First-principles data

According to HSE06, ScNi2P2 in I4/mmm has a calculated band gap of 0.00 eV. According to r2SCAN, Mg5Tl2 in Ibam has a plasma frequency of 5.11 eV, a rms Fermi velocity of 8.28 ×10⁵ m/s, a resistivity times mean free path of 16.6 ×10⁻¹⁶ Ω m², a lowest plasma frequency of 4.84 eV, a highest plasma frequency of 5.41 eV and a resistivity times mean free path along best axis of 15.4 ×10⁻¹⁶ Ω m². According to r²SCAN+rVV10, C12H22Er2O23 in P1 has an electron mass (at 2° from a) of 4.2 m_e, an electron mass (at 27° from [011]) of 9.8 m_e and an electron mass (at 12° from [01−1]) of 25 m_e. According to r2SCAN, A15 Ta3Pt has a reflectance (450 nm) of 67 %, a reflectance (550 nm) of 62 %, a reflectance (633 nm) of 62 % and a reflectance (650 nm) of 62 %. According to r²SCAN+U, Ga2CrVO6 in R3 (for T = 300 K) has a cubic forces at classical thermal displacements percent of harmonic of 13, a four phonon percent of heat carrying phonons scattering of 6 and a tunnelling percent of conductivity of 5. At the r2SCAN level, the (101) surface of HfFeP in Pnma (ending in HfP over Hf) shows an outer atoms move out from slab middle (Hf) of -0.15 Å and an outer atoms move out from slab middle (P) of 0.11 Å. According to r²SCAN+U, Na3In3CrO8 in R-3m has a nearest neighbours (Cr–O) of 1.96 Å, a nearest neighbours (In–O) of 2.16 Å and a nearest neighbours (Na–O) of 2.41 Å. At the LDA level, YAu2 in I4/mmm (on the lattice of HfAu2) shows a bulk modulus of 220 GPa.